Calculated properties

Compound, Symmetry, Case, Theory, Remark, Result, measured
WSe2/SnS2 vdW heterojunction, -, -, HSE06 with r²SCAN's spin-orbit shift, -, theoretical band gap of SnS2 2.46 eV; theoretical band gap of WSe2 1.72 eV, -
Y2Ru5Ga9, I4/mmm, -, DFT (r2SCAN), -, Drude plasma frequency 2.39 eV; Fermi-surface rms average of vF 4.33 ×10⁵ m/s; interconnect figure of merit ρλ 43.2 ×10⁻¹⁶ Ω m²; minimum unscreened plasma frequency 2.22 eV; max. plasma freq. 2.70 eV; best-axis ρλ 38.5 ×10⁻¹⁶ Ω m², -
Nb4InC2Te, P-6m2, -, DFT-LDA, -, DOS within ~0.2 eV of EF 0.523 states/eV per atom, -
α-quartz silica, P3_221, sodium interstitial defect (Na_i), DD-RSH-CAM, further charges may be stable, "zero-phonon line for hole capture in charge state 0 9.74 eV; reorganisation energy λ for hole capture by a centre of charge 0 3.58 eV; ⟨ħω⟩ (h⁺ capture, initial q = 0) 66 meV; Huang–Rhys factor S (lower bound, hole capture, q = 0) 54.6; classical barrier for nonradiative hole capture in charge state 0 2.65 eV; PL peak position for radiative hole capture by the 0 charge state 6.16 eV", -
NbNiZn2, I4/mmm, -, r²SCAN + SOC, -, net spin magnetization 0.13 T, -
zincblende magnesium selenide, F-43m, -, r²SCAN+rVV10, -, E above hull 24 meV per atom; cohesive energy (E_coh) 3.71 eV/atom; crystal density 3.29 g/cm3, "MgSe (phase not stated): cohesive energy 662 kJ/mol, or 3.43 eV per atom (heats of formation), density 4.268 g/cm³"
YCoAg, Cmcm, -, DFT (r2SCAN), -, formation energy per atom -0.2 eV/atom, -
Ca3SiN, Pm-3m, -, DFT (r2SCAN), -, D(EF) 0.58 per eV per atom, -
K7Ba8Nb8(SH)S31, P1, -, HSEsol, -, crystal density 3.27 g/cm3; decomposition energy (negative if stable) 17 meV per atom, -
Ba2SH2, P-3m1, -, DFT-LDA, -, hole eff. mass (directional harmonic avg.) 0.569 m₀; Hill-averaged shear modulus GH 20.60 GPa; Young's modulus (Voigt–Reuss–Hill average) 52.76 GPa; elastic tensor component C11 66.36 GPa; elastic tensor component C12 24.49 GPa, -
VCoNiSi3, R3m, +2.25% uniaxial strain along [1-100], DFT (r2SCAN), -, lattice parameter c 18.80 angstrom; crystal density 5.340 g/cm3; mean nearest-neighbor separation 2.319 angstrom; minimum first-shell distance around Si 2.313 angstrom; first-shell Si bond distance (max.) 2.711 angstrom; average transverse strain -0.542 %, -
Ca2HgNBi, P4/mmm, -, hybrid DFT (HSE06), -, DOS within ~0.2 eV of EF 0.205 states/eV per atom; Hill-averaged shear modulus GH 32.49 GPa; Young's modulus (Voigt–Reuss–Hill average) 83.05 GPa; elastic tensor component C11 109.9 GPa; elastic tensor component C12 25.30 GPa; elastic tensor component C13 48.54 GPa, -
NbWPt2, Pmmm, -, SCAN, -, DOS within ~0.2 eV of EF 0.671 states/eV per atom; mean carrier speed at the Fermi energy 4.035 10⁵ m/s, -
CaZn2As2, P-3m1, -, hybrid DFT (HSE06), -, theoretical minimum direct band gap 1.29 eV; theoretical Eg^SOC 1.18 eV, -
Ag(C2H6N2S)(CN), P-1, -, r²SCAN+rVV10, -, density-of-states mass of conduction electrons 3.0 m₀; conduction band effective density of states Nc at 300 K 1.3e+20 per cm³; ΔE to next CB 0.26 eV; hole mass 1.8 m₀; hole density-of-states effective mass 3.9 m₀; effective density of states for holes at T = 300 K 1.9e+20 per cm³, -
LaIrZn, Pnma, Ir-193 Mossbauer data, DFT (r2SCAN), -, isomeric shift of iridium referred to Ir metal 1.66 mm/s, -